Calculated properties

YMoC2 (space group Pnma) by r2SCAN => interband ε2 (3 eV) 13, interband ε2 (5 eV) 9.7
Zr5NiSb3 (space group P63/mcm) by r2SCAN => interband ε2 (3 eV) 14, interband ε2 (5 eV) 11
Sc5Ni4Si6 (space group Immm) by r2SCAN => interband ε2 (0.5 eV) 40, interband ε2 (0.75 eV) 30, interband ε2 (1 eV) 26, interband ε2 (1.25 eV) 23, interband ε2 (1.5 eV) 20, interband ε2 (2 eV) 21
BaPd2In2Ga (space group P4/mmm) by r2SCAN => interband ε2 (0.5 eV) 34, interband ε2 (0.75 eV) 34, interband ε2 (1 eV) 37, interband ε2 (1.25 eV) 20, interband ε2 (1.5 eV) 15, interband ε2 (2 eV) 21
LaRu2SnP (space group P4/nmm) by r2SCAN => interband ε2 (0.5 eV) 49, interband ε2 (0.75 eV) 23, interband ε2 (1 eV) 22, interband ε2 (1.25 eV) 27, interband ε2 (1.5 eV) 28, interband ε2 (2 eV) 20
Y6RuZn5 (space group Cmmm) by r2SCAN => interband ε2 (3 eV) 12, interband ε2 (5 eV) 5.7
Ti4WC5 (space group R-3m) by r2SCAN => interband ε2 (3 eV) 19, interband ε2 (5 eV) 11
GaAl7 (space group Fm-3m) by r2SCAN => interband ε2 (3 eV) 7.0, interband ε2 (5 eV) 1.3
LaRhSn5 (space group P4/mmm) by r2SCAN => interband ε2 (3 eV) 18, interband ε2 (5 eV) 6.2
Mg2AgAu3 (space group P4/mmm) by r2SCAN => interband ε2 (0.5 eV) 86, interband ε2 (0.75 eV) 40, interband ε2 (1 eV) 34, interband ε2 (1.25 eV) 25, interband ε2 (1.5 eV) 21, interband ε2 (2 eV) 9.2
CaAu2Ga (space group Pnma) by r2SCAN => interband ε2 (0.5 eV) 50, interband ε2 (0.75 eV) 46, interband ε2 (1 eV) 50, interband ε2 (1.25 eV) 27, interband ε2 (1.5 eV) 24, interband ε2 (2 eV) 19
YbRh6As4 (space group P-6m2) by r2SCAN => interband ε2 (0.5 eV) 60, interband ε2 (0.75 eV) 31, interband ε2 (1 eV) 25, interband ε2 (1.25 eV) 23, interband ε2 (1.5 eV) 21, interband ε2 (2 eV) 20
CuAmOS (space group P4/nmm) by r2SCAN => interband ε2 (0.5 eV) 8.8, interband ε2 (0.75 eV) 5.4, interband ε2 (1 eV) 4.0, interband ε2 (1.25 eV) 2.6, interband ε2 (1.5 eV) 2.0, interband ε2 (2 eV) 1.2
BaRh2IrGa4 (space group R-3m) by r2SCAN => interband ε2 (3 eV) 9.6, interband ε2 (5 eV) 5.9
SrYMgIn (space group P4mm) by r2SCAN => interband ε2 (3 eV) 8.1, interband ε2 (5 eV) 3.6
PtPb4 (space group P4/nbm) by r2SCAN => interband ε2 (3 eV) 14, interband ε2 (5 eV) 5.9
chromium disulfide (space group Fd-3m) by r2SCAN => interband ε2 (0.5 eV) 56, interband ε2 (0.75 eV) 26, interband ε2 (1 eV) 9.5, interband ε2 (1.25 eV) 6.3, interband ε2 (1.5 eV) 5.1, interband ε2 (2 eV) 4.5
SrGaAl (space group P-6m2) by r2SCAN => interband ε2 (3 eV) 16, interband ε2 (5 eV) 5.9
Ti2MnNiRh2Al2 (space group P-4m2) by r2SCAN => interband ε2 (0.5 eV) 30, interband ε2 (0.75 eV) 28, interband ε2 (1 eV) 20, interband ε2 (1.25 eV) 19, interband ε2 (1.5 eV) 21, interband ε2 (2 eV) 24
Sc2Au8Zn (space group Immm) by r2SCAN => interband ε2 (3 eV) 11, interband ε2 (5 eV) 6.4
Ag8Si (space group I4/mmm) by r2SCAN => interband ε2 (3 eV) 4.1, interband ε2 (5 eV) 4.1
Sc2Ir5P2 (space group P4/mmm) by r2SCAN => interband ε2 (3 eV) 21, interband ε2 (5 eV) 10
Er5Pt2Bi (space group I4/mcm) by r2SCAN => interband ε2 (3 eV) 10, interband ε2 (5 eV) 8.4
Sc2Au3 (space group I4/mmm) by r2SCAN => interband ε2 (0.5 eV) 27, interband ε2 (0.75 eV) 49, interband ε2 (1 eV) 20, interband ε2 (1.25 eV) 10, interband ε2 (1.5 eV) 11, interband ε2 (2 eV) 15